Simulation summary

MgPbGe2Cl8 in P-1, #2
functional: r²SCAN+rVV10
average volume per atom: 26.6 Å3/atom

Ru2SrGeAs in I4mm, #107, +2% biaxial strain in the (001) plane
functional: HISS
average volume per atom: 19.3 Å3/atom

Sn3Bi2Se3Te3 in C2/m, +1% biaxial strain in the (010) plane
functional: MACE-MPA-0 (machine-learned potential)
average volume per atom: 32.2 Å3/atom

Sn2Cd2La3 in Immm, #71
functional: MACE-MPA-0 (machine-learned potential)
average volume per atom: 31.1 Å3/atom

Ag3Ca2 in Cmce, #64
functional: r²SCAN
average volume per atom: 24.5 Å3/atom

SnZrCa2N4 in P2/m, #10
functional: HSE
average volume per atom: 13.1 Å3/atom

InCuAl2O4 in P-6m2, -0.75% uniaxial strain along [11-20]
functional: GGA-PBEsol
average volume per atom: 10.8 Å3/atom

Hf3S4 in Cmmm, #65
functional: r²SCAN
average volume per atom: 18.9 Å3/atom